We ran HSE06 on rhombohedral ordered Na0.5Li0.5NbO3 (R3, #146) and found that its calculated band gap is 4.74 eV.
We ran HSE06 on monoclinic La1 N2 O2 Re1 (C2/c, #15) and found that its calculated band gap is 2.84 eV.
When BaSrCr2O4 (P4/mmm) is calculated with r2SCAN, the calculated band gap is 0.27 eV.
We ran HSE06 on tetragonal Be1 Se4 Tl2 (I-42m, #121) and found that its calculated band gap is 0.97 eV.
When trigonal Ca2 In2 S5 (P-3m1, #164) is calculated with HSE06, the calculated band gap is 1.67 eV.
When cubic AlP (under 6 GPa pressure) is calculated with HSE06, the calculated band gap is 2.19 eV. As measured, AlP (zincblende, F-43m) at ambient pressure has a band gap of 2.43 eV (300 K, indirect).
When BN (F-43m) is calculated with PBE, the calculated band gap is 4.46 eV. In experiments on it, the band gap is 6.1 eV (cubic, single crystal, indirect, absorption onset, reflectance and transmittance).
When hexagonal As1 Na1 Rb2 (P63/mmc, #194) is calculated with r2SCAN, the calculated band gap is 0.50 eV.
We ran HSE06+D3 on trigonal Cd1 S1 (P3m1, #156) and found that its calculated band gap is 2.03 eV. In the lab, Cd1 S1 (hexagonal, P63mc) shows a band gap of 2.42 eV.
We ran r²SCAN+rVV10 on tetragonal Bi2 Br1 Er1 O4 (P4/mmm, #123) (remark: 4f levels left out) and found that its calculated band gap is 1.75 eV.
When monoclinic Na2O2·2H2O (C2/m, #12) is calculated with r²SCAN+rVV10, the calculated band gap is 3.86 eV.
We ran HSE06@PBE on trigonal ordered Hf0.5Zr0.5S0.5Se1.5 (P3m1, #156) and found that its calculated band gap is 1.07 eV.
When tetragonal K4 Sb1 Te7 (P-4m2, #115) is calculated with r²SCAN+rVV10, the calculated band gap is 0.00 eV.
When monoclinic Be1 C2 O6 Sr1 (C2, #5) is calculated with HSE06, the calculated band gap is 7.19 eV.
We ran r²SCAN+rVV10 on monoclinic Ag1 I4 Na2 (Cm, #8) and found that its calculated band gap is 1.93 eV.
We ran HSE06 on orthorhombic Al1 H1 Te1 (Pca21, #29) and found that its calculated band gap is 3.67 eV.
When trigonal ordered Sc0.5Al0.5N (P3m1, #156) (under biaxial strain of -4.5% in the (0001) plane, other dimensions fixed) is calculated with HSE06, the calculated band gap is 4.42 eV.
When CuAu-ordered Ga0.5Al0.5As (P-4m2, #115) (ε_[001] = -3.6%, uniaxial) is calculated with GW (G0W0 from PBE), the calculated band gap is 1.64 eV.
We ran r²SCAN+rVV10 on Na2Pd2In3 (P-3m1) (no spin) and found that its calculated band gap is 0.00 eV.
We ran r2SCAN on hexagonal B2 La1 Os3 (P6/mmm, #191) and found that its calculated band gap is 0.00 eV.
We ran HSEsol on zinc-blende ZnSe (F-43m) and found that its calculated band gap is 2.36 eV. In experiments on it, the band gap is 2.7 eV (p-type).
We ran vdW-DF-C09 on Rb2RuF6 (P-3m1) and found that its calculated band gap is 0.00 eV.
When MgZn2-type BaMg2 is calculated with PBE, the calculated band gap is 0.00 eV.
We ran r²SCAN+U on rhombohedral F6 Ni1 Th1 (R-3, #148) and found that its calculated band gap is 4.91 eV.